Calculated properties

rhombohedral Sr2Zr7O16 (space group R-3) was studied in r²SCAN0, where its net magnetic moment μ equals 0.00 μ_B/atom.
rhombohedral ordered Mg0.5Hg0.5Te (space group R3m) was studied in r2SCAN, where its Debye-averaged speed of sound equals 1.70 km s⁻¹, its longitudinal sound velocity along the fastest direction equals 3.37 km s⁻¹, its lowest elastic wave velocity along any direction equals 1.17 km s⁻¹, its polycrystalline acoustic impedance equals 18.0 MRayl and its Cahill minimum thermal conductivity κ_min at 300 K equals 0.32 W/m-K.
Within r2SCAN, rhombohedral Mg3Pd3Ga (space group R-3m) is found to have an incompressibility of 96 GPa.
a NiSi contact on GaP(110) was studied in r²SCAN with HSE06 band edges (remark: this method failed a lab check: a barrier's change between two contacts on one III–V crystal; this method failed a lab check: a barrier's change between two nitrides or other such compounds on Si or Ge), where its n-SBH equals 1.19 eV and its p-SBH equals 1.04 eV.
Within r²SCAN+rVV10, amorphous Zr16.1Hf9Nb7.1O67.8 (remark: a learned potential made the glass) is found to have a ρ of 6.374 g/cc, a Young's modulus (Y) of 122.338 GPa, an average cation CN of 6.370, an average distance between bonded atoms of 2.096 Å and a ΔEf of -3.478 eV/atom.
Within HSE06, Au substituting for Ta in amorphous Ta2O5 (remark: this method missed its lab check; a learned potential made the glass; only 2 of 6 sites gave a value) is found to have a standard deviation over sites of the vertical charge transition level above the VBM, charge -1 to 0 of 0.52 eV.
cubic ScAlIn (space group F-43m) was studied in optB88-vdW, where its frequency of the lowest Γ-point optical mode (negative values denote imaginary frequencies) equals 158.1 cm^-1.
Within r²SCAN+rVV10, triclinic Rb2I2Br5 (space group P1) is found to have a ΔEf of -0.94 eV/atom.
hexagonal Y3IrAl3SnGe (space group P-6) (uniaxial strain ∥ [11-20]: +0.75%) was studied in MACE-MPA-0 (machine-learned potential), where its E_strained − E_unstrained equals 0.326 meV atom⁻¹ and its tension-positive uniaxial stress equals 0.666 GPa.
Zn2RuCl8 (space group P-1) was studied in r²SCAN+rVV10, where its hole mass along an axis tilted 17° from [1−11] equals 1.6 m_e and its hole mass along an axis tilted 7° from [11−1] equals 7.9 m_e.
Within r²SCAN+rVV10, orthorhombic Ag2MnSbSe4 (space group Pmn2_1) is found to have an incompressibility of 44 GPa.
Within PBEsol, monoclinic CrPd2Zn6 (space group C2/m) is found to have a ΔEf of -0.16 eV/atom.
tetragonal Zn2GeSiN4 (space group I-42m) (absolute temperature 300 K) was studied in r2SCAN, where its cubic anharmonicity of the forces at classical thermal amplitudes as a percentage of the harmonic term equals 13, its percentage share of four-phonon interactions in the scattering of heat-conducting phonons equals 3 and its coherences' conductivity κC as a percentage of total lattice thermal conductivity equals 0.00.
Within EAM (force field), FeCo2Ni2Pt (space group Amm2) (Amm2 order with 57% unlike pairs) is found to have a volume per atom of 11.5 Å³ per atom.
Within r2SCAN, orthorhombic Sr2Pt (space group Pnnm) is found to have a mean Bader atomic volume of strontium of 28.1 Å³ and a mean Bader atomic volume of platinum of 57.0 Å³.
Within RPA@r²SCAN, tetragonal Nb4O5 (space group I4/m) is found to have a ΔEf of -2.07 eV/atom.
Within r²SCANh, orthorhombic TiSnWO6 (space group Pna2_1) is found to have a net magnetic moment μ of 0.00 μ_B/atom.
Within r²SCAN with HSE06 band edges, N substituting for O in trigonal Cu2GaAlO4 (space group P-3m1) (Wyckoff 2d, x = 1/3, y = 2/3, z = 0.09) (remark: further charges may be stable) is found to have a trap level Et − Ev (0/−) of 0.70 eV and a trap depth Ec − Et (0/−) of 2.19 eV.
Within SCAN+rVV10, Ag5Al4 (space group Immm) is found to have a density of electronic states g(E) within roughly 0.2 eV on either side of the Fermi level of 0.329 states/eV per atom.
BaTi8O16 (space group I-4) was studied in r²SCAN+U, where its average Bader charge of Ba equals 1.73 e, its average Bader charge of Ti equals 2.31 e and its average Bader charge of O equals -1.26 e.
a GaP(100)/BaTe3(001) heterostructure was studied in r²SCAN+rVV10 with HSE06 band edges, where its barrier height for holes going from GaP to BaTe3 equals 0.05 eV and its barrier height for electrons going from BaTe3 to GaP equals 0.88 eV.
Within r2SCAN, orthorhombic La3Pt4Ga4 (space group Immm) is found to have a CIE L* of 75, a CIE a* of 2, a b* (CIELAB color) of 2 and a metric chroma C*ab of 3.
CuPt-ordered Ga0.5Al0.5As was studied in r2SCAN, where its theoretical band gap equals 1.34 eV.
Within PBEsol, orthorhombic Hf2NbIrO8 (space group Cmm2) is found to have an isotropic aggregate VS of 3.001 km s⁻¹ and a Debye temperature derived from elastic moduli of 440.3 K.
Within HSE06+SOC, holes in tetragonal ZnSnAs2 (zinc tin diarsenide) (space group P-4m2) is found to have a thermoelectric power at 300 K and a carrier density of 1e+18 cm⁻³ of 342 μV K⁻¹, a thermoelectric power at 300 K and a carrier density of 1e+19 cm⁻³ of 196 μV K⁻¹, a thermoelectric power at 300 K and a carrier density of 1e+20 cm⁻³ of 94 μV K⁻¹ and a thermoelectric power at 300 K and a carrier density of 1e+21 cm⁻³ of 34 μV K⁻¹.
Within r2SCAN, orthorhombic CrFeRh2 (space group Pmmm) is found to have a volume-normalized absorption cross section of a small nanosphere in water (400–700 nm) of 8.6 μm²/μm³ and a volume-normalized absorption cross section of a small nanosphere in water (700–1350 nm) of 2.6 μm²/μm³.
Within MS0, monoclinic Al2B2N2SbAs (space group Cm) (in the Ga2B2N2SbAs lattice) is found to have a density of electronic states g(E) within roughly 0.2 eV on either side of the Fermi level of 0.029 states/eV per atom.
Within HSE06, the (001) facet of orthorhombic BaIn2Se4 (space group Fddd) (terminated by a half-occupied layer of Ba, with Se beneath, from the bulk band edges) is found to have a surface electron affinity of 2.07 eV.
Within r2SCAN, Sc8Cu2Ga (space group C2/m) is found to have an elastic constant C46 of 1.0 GPa.
orthorhombic GeO (germanous oxide) (space group Pbcm) was studied in r²SCAN+rVV10, where its ΔEf equals -1.15 eV/atom. Measurements on GeO (phase not stated) find a formation enthalpy of -262 kJ/mol (298 K).
rhombohedral Nb2Ni3Pt3 (space group R32) was studied in r2SCAN, where its net magnetic moment μ equals 0.00 μ_B/atom.
Within r²SCAN+rVV10, monoclinic K2UPuS6 (space group P2_1/c) is found to have a volume per atom of 26.6 Å³ per atom.